At the DFT (r2SCAN) level, Sc6NiBi2 (P-62m) shows a 3d-projected local density of states at the Fermi level per eV per scandium atom of 0.81, a 3d-projected local density of states at the Fermi level per eV per nickel atom of 0.26, a 6s-projected local density of states at the Fermi level per eV per bismuth atom of 0.008 and a 6p-projected local density of states at the Fermi level per eV per bismuth atom of 0.054.

According to DFT (r2SCAN), Pt4AgZn8 (Pmm2) has a 5d-projected local density of states at the Fermi level per eV per platinum atom of 0.17, a 4d-projected local density of states at the Fermi level per eV per silver atom of 0.037 and a 3d-projected local density of states at the Fermi level per eV per zinc atom of 0.006.

At the DFT (r2SCAN) level, PuPt2GeH (Cmcm) shows a 6d-projected local density of states at the Fermi level per eV per plutonium atom of 0.28, a 5f-projected local density of states at the Fermi level per eV per plutonium atom of 1.02, a 5d-projected local density of states at the Fermi level per eV per platinum atom of 0.17, a 4s-projected local density of states at the Fermi level per eV per germanium atom of 0.038, a 4p-projected local density of states at the Fermi level per eV per germanium atom of 0.27 and a 1s-projected local density of states at the Fermi level per eV per hydrogen atom of 0.027.

According to DFT (r2SCAN), Ca2RhAl3 (#194) has a 3d-projected local density of states at the Fermi level per eV per calcium atom of 0.35, a 4d-projected local density of states at the Fermi level per eV per rhodium atom of 0.40 and a 3p-projected local density of states at the Fermi level per eV per aluminum atom of 0.50.

According to DFT (r2SCAN), LaCo5Si3 (#63) has a 5d-projected local density of states at the Fermi level per eV per lanthanum atom of 0.36, a 4f-projected local density of states at the Fermi level per eV per lanthanum atom of 0.048, a 3d-projected local density of states at the Fermi level per eV per cobalt atom of 0.49 and a 3p-projected local density of states at the Fermi level per eV per silicon atom of 0.14.

According to DFT (r2SCAN), TiMoZn2 (#123) has a 3d-projected local density of states at the Fermi level per eV per titanium atom of 0.92, a 4d-projected local density of states at the Fermi level per eV per molybdenum atom of 0.65 and a 3d-projected local density of states at the Fermi level per eV per zinc atom of 0.013.

According to DFT (r2SCAN), ScAu8Zn4 (I4/mmm) has a 3d-projected local density of states at the Fermi level per eV per scandium atom of 1.04, a 5d-projected local density of states at the Fermi level per eV per gold atom of 0.070 and a 3d-projected local density of states at the Fermi level per eV per zinc atom of 0.006.

At the DFT (r2SCAN) level, Co7Rh (#187) shows a 3d-projected local density of states at the Fermi level per eV per cobalt atom of 0.68 and a 4d-projected local density of states at the Fermi level per eV per rhodium atom of 0.47.

According to DFT (r2SCAN), Ru2HfSi (#123) has a 4d-projected local density of states at the Fermi level per eV per ruthenium atom of 0.093, a 5d-projected local density of states at the Fermi level per eV per hafnium atom of 0.010 and a 3p-projected local density of states at the Fermi level per eV per silicon atom of 0.024.

At the DFT (r2SCAN) level, Mg4Pt7Ga6 (#229) shows a 5d-projected local density of states at the Fermi level per eV per platinum atom of 0.17, a 4s-projected local density of states at the Fermi level per eV per gallium atom of 0.070 and a 4p-projected local density of states at the Fermi level per eV per gallium atom of 0.44.

According to DFT (r2SCAN), ScPd8Al2 (#71) has a 3d-projected local density of states at the Fermi level per eV per scandium atom of 0.32, a 4d-projected local density of states at the Fermi level per eV per palladium atom of 0.18 and a 3p-projected local density of states at the Fermi level per eV per aluminum atom of 0.33.

According to DFT (r2SCAN), GdRh5 (P6/mmm) has a 5d-projected local density of states at the Fermi level per eV per gadolinium atom of 0.31, a 4f-projected local density of states at the Fermi level per eV per gadolinium atom of 0.034 and a 4d-projected local density of states at the Fermi level per eV per rhodium atom of 1.21.

According to DFT (r2SCAN), Pt6SnTe2 (#107) has a 5d-projected local density of states at the Fermi level per eV per platinum atom of 0.28, a 5s-projected local density of states at the Fermi level per eV per tin atom of 0.033, a 5p-projected local density of states at the Fermi level per eV per tin atom of 0.13, a 5s-projected local density of states at the Fermi level per eV per tellurium atom of 0.030 and a 5p-projected local density of states at the Fermi level per eV per tellurium atom of 0.38.

At the DFT (r2SCAN) level, La6AlGe2 (Immm) shows a 5d-projected local density of states at the Fermi level per eV per lanthanum atom of 0.71, a 4f-projected local density of states at the Fermi level per eV per lanthanum atom of 0.065, a 3p-projected local density of states at the Fermi level per eV per aluminum atom of 0.23, a 4s-projected local density of states at the Fermi level per eV per germanium atom of 0.006 and a 4p-projected local density of states at the Fermi level per eV per germanium atom of 0.12.

At the DFT (r2SCAN) level, La3Mg3In8 (#71) shows a 5d-projected local density of states at the Fermi level per eV per lanthanum atom of 0.74, a 4f-projected local density of states at the Fermi level per eV per lanthanum atom of 0.085, a 5s-projected local density of states at the Fermi level per eV per indium atom of 0.039 and a 5p-projected local density of states at the Fermi level per eV per indium atom of 0.22.

According to DFT (r2SCAN), Ir2InGa2 (I4/mmm) has a 5d-projected local density of states at the Fermi level per eV per iridium atom of 0.24, a 5s-projected local density of states at the Fermi level per eV per indium atom of 0.039, a 5p-projected local density of states at the Fermi level per eV per indium atom of 0.24, a 4s-projected local density of states at the Fermi level per eV per gallium atom of 0.013 and a 4p-projected local density of states at the Fermi level per eV per gallium atom of 0.085.